TaNbCo [Fmmm] was studied in r2SCAN meta-GGA, where its mass density equals 12.00 g cm⁻³, its energy relative to the most stable decomposition products equals 0 meV atom⁻¹, its cohesive energy per atom equals 6.51 eV atom⁻¹ and its density of states at the Fermi level equals 0.79 per eV per atom.
SrPb [Cmcm] was studied in r2SCAN+rVV10, where its mass density equals 6.84 g cm⁻³, its energy relative to the most stable decomposition products equals -62 meV atom⁻¹, its cohesive energy per atom equals 3.24 eV atom⁻¹ and its density of states at the Fermi level equals 0.34 per eV per atom.
Sb2TeSe2 [R-3m] was studied in r2SCAN+D4, where its mass density equals 6.00 g cm⁻³ and its energy relative to the most stable decomposition products equals 14 meV atom⁻¹.
Within r2SCAN meta-GGA, Cu5FeS4 [P-42m] is found to have a mass density of 5.26 g cm⁻³, an energy relative to the most stable decomposition products of 49 meV atom⁻¹ and a cohesive energy per atom of 3.90 eV atom⁻¹. Measurements on Cu5FeS4 (bornite, Pbca) find a density of 5.1 g/cm³.